DFT results

With GGA-PBEsol, we obtain for tetragonal Nd2NiO4 [I4/mmm] a unit cell volume (14 atoms) of 173.9 Å³.
Calculations on orthorhombic ScCu [Pnma] with r²SCAN yield a unit cell volume (8 atoms) of 141.0 Å³.
Calculations on Zr2Au4Cd3 [P-3m1] with PET-MAD-S 1.6 (machine-learned potential) yield a volume of the unit cell of 175.1 Å³ and a number of formula units Z of 1.
With MACE-MPA-0 (machine-learned potential), we obtain for orthorhombic Pb3Se2Te [Immm] a conventional cell volume (12 atoms) of 384.3 Å³ and a volume per atom of 32.03 Å³.
With vdW-DF3-opt1, we obtain for orthorhombic MgRuAl [Amm2] a unit-cell volume (12 atoms) of 177.7 Å³ and a volume per atom of 14.81 Å³.
Calculations on trigonal TaSiGe2 [P3m1] with GGA-PBE yield a unit-cell volume of 279.3 Å³ and a number of atoms in the cell of 12.
Calculations on rhombohedral Lu4SiGe3O14 [R-3m] with MACE-MPA-0 (machine-learned potential) yield a volume of the unit cell (hexagonal axes, 66 atoms) of 708.3 Å³ and a volume per atom of 10.73 Å³.
Calculations on TmPdIn [P-62m] with r²SCAN yield a unit cell volume (9 atoms) of 189.0 Å³ and a volume per atom of 21.00 Å³.
With r²SCAN, we obtain for CsK2Sb [Fm-3m] a unit cell volume of 646.5 Å³ and a number of formula units Z of 4.
With r2SCAN0, we obtain for MgSO4 [Cmcm] a cell volume V (Z = 4) of 260.2 Å³.
Calculations on Ti2IrPd [Fm-3m] with r²SCAN yield a volume of the unit cell of 243.8 Å³, a number of formula units Z of 4 and a volume per atom of 15.24 Å³.
Calculations on trigonal La3TeS2 [P-3m1] with GGA-PBEsol yield a volume of the conventional unit cell of 161.9 Å³ and a number of atoms in the cell of 6.